Computed values

r²SCAN+rVV10 shifted to the HSE06 gap run on C8H20N2O9 [C2/c] finished: E_onset (direct absorption, α = 1/μm) = 5.35 eV, calculated absorption threshold measured from the band-gap energy = 0.17 eV, E_onset (direct absorption, α = 10/μm) = 6.49 eV, α at 589 nm (direct transitions only) = 0.00 per μm, photovoltaic efficiency limit of a 0.5 μm film from direct optical transitions = 0.0 %
r²SCAN shifted to the HSE06 gap run on SnTlCsO₃ [#15] finished: E_onset (direct absorption, α = 1/μm) = 3.40 eV, calculated absorption threshold measured from the band-gap energy = 0.26 eV, E_onset (direct absorption, α = 10/μm) = 4.03 eV, α at 589 nm (direct transitions only) = 0.00 per μm, photovoltaic efficiency limit of a 0.5 μm film from direct optical transitions = 1.6 %
r²SCAN shifted to the HSE06 gap run on AgInSe₂O₆ [#62] finished: E_onset (direct absorption, α = 1/μm) = 5.12 eV, calculated absorption threshold measured from the band-gap energy = 0.42 eV, E_onset (direct absorption, α = 10/μm) = 5.59 eV, α at 589 nm (direct transitions only) = 0.00 per μm, photovoltaic efficiency limit of a 0.5 μm film from direct optical transitions = 0.0 %
r²SCAN+U shifted to the HSE06 gap run on SnMnZnF₆ [#163] finished: E_onset (direct absorption, α = 1/μm) = 4.83 eV, calculated absorption threshold measured from the band-gap energy = 0.72 eV, E_onset (direct absorption, α = 10/μm) = 5.13 eV, α at 589 nm (direct transitions only) = 0.00 per μm, photovoltaic efficiency limit of a 0.5 μm film from direct optical transitions = 0.0 %
r²SCAN shifted to the HSE06 gap run on calcium metagermanate garnet finished: E_onset (direct absorption, α = 1/μm) = 4.90 eV, calculated absorption threshold measured from the band-gap energy = 0.32 eV, E_onset (direct absorption, α = 10/μm) = 5.86 eV, α at 589 nm (direct transitions only) = 0.00 per μm, photovoltaic efficiency limit of a 0.5 μm film from direct optical transitions = 0.0 %
r²SCAN+U shifted to the HSE06 gap run on VTlF₄ [#11] finished: E_onset (direct absorption, α = 1/μm) = 3.56 eV, calculated absorption threshold measured from the band-gap energy = 0.03 eV, E_onset (direct absorption, α = 10/μm) = 6.33 eV, α at 589 nm (direct transitions only) = 0.00 per μm, photovoltaic efficiency limit of a 0.5 μm film from direct optical transitions = 0.3 %
r²SCAN+rVV10 shifted to the HSE06 gap run on GaRb₃S₃ [#12] finished: E_onset (direct absorption, α = 1/μm) = 3.98 eV, calculated absorption threshold measured from the band-gap energy = 0.28 eV, E_onset (direct absorption, α = 10/μm) = 4.52 eV, α at 589 nm (direct transitions only) = 0.00 per μm, photovoltaic efficiency limit of a 0.5 μm film from direct optical transitions = 0.0 %
r²SCAN shifted to the HSE06 gap run on PtSr₄O₆ [#167] finished: E_onset (direct absorption, α = 1/μm) = 4.14 eV, calculated absorption threshold measured from the band-gap energy = 0.18 eV, E_onset (direct absorption, α = 10/μm) = 4.44 eV, α at 589 nm (direct transitions only) = 0.00 per μm, photovoltaic efficiency limit of a 0.5 μm film from direct optical transitions = 0.0 %